r2SCAN+rVV10 predicts that Sb-121 Moessbauer spectrometry of Rb5SbO4Cl2 (Amm2, #38) has an isomer shift against InSb (Sb) of 6.10 mm/s, a quadrupole coupling (Sb) of 1.07 mm/s, a field gradient Vzz (Sb) of -2.44 ×10²¹ V/m² and a field gradient's asymmetry (Sb) of 0.37.
r2SCAN gives YNiGe (Pnma, #62) a formation energy of -0.8 eV/atom.
r2SCAN gives Hf4InC2Se (P-6m2, #187) an interband ε2 (0.5 eV) of 41, an interband ε2 (0.75 eV) of 32, an interband ε2 (1 eV) of 31, an interband ε2 (1.25 eV) of 28, an interband ε2 (1.5 eV) of 19 and an interband ε2 (2 eV) of 16.
r2SCAN gives CsPr(CO3)2 (P-1, #2) a vibrational free energy (50 K) of 95 meV/atom, a vibrational free energy (100 K) of 92 meV/atom, a vibrational free energy (200 K) of 80 meV/atom, a vibrational free energy (298 K) of 60 meV/atom, a vibrational free energy (600 K) of -31 meV/atom and a vibrational free energy (1000 K) of -202 meV/atom.
PET-OMAD-S (machine-learned potential) predicts that Pd2In (Pnma, #62) has a volume of 16 Å³/atom.
r2SCAN predicts that Ag2ZnGeSe4 (I-42m) has a lowest optical phonon at the zone centre (negative if imaginary) of 35.51 cm⁻¹.
r2SCAN shifted to the HSE06 gap predicts that RbAg2HfF8 (C2/m, #12) has a refractive index at long wavelengths of 1.89, an electronic permittivity of 3.58, a refractive index at 589 nm of 1.39, a birefringence at long wavelengths of 0.910, a birefringence at 589 nm of 0.364 and an onset of direct absorption at 1 per μm of 0.95 eV.
r2SCAN predicts that elpasolite cesium sodium yttrium fluoride has an elastic constant (C11) of 65.3 GPa, an elastic constant (C12) of 24.6 GPa and an elastic constant (C44) of 21.2 GPa.
r2SCAN predicts that Ta3Ga2N (P4_132, #213) has a states at the Fermi level of 0.26 per eV per atom.
r2SCAN gives Ca(BF4)F (C2/c, #15) a distance to the next valence band of 0.00 eV.
r2SCAN+rVV10 gives EuGdSe2 (R-3m) a magnetisation of 0.020 T and a spin polarisation at Fermi level of -11 %.
r2SCAN gives Dion–Jacobson RbPrNb2O7 (Imma, #74) an electrons per atom (filled shells, Rb 4p) of 6.0, a band centre from the valence band top (filled shells, Rb 4p) of -8.88 eV, an electrons per atom (filled shells, Pr 5d) of 1.2, a band centre from the valence band top (filled shells, Pr 5d) of -2.50 eV, an electrons per atom (filled shells, Nb 4d) of 2.5 and a band centre from the valence band top (filled shells, Nb 4d) of -3.55 eV.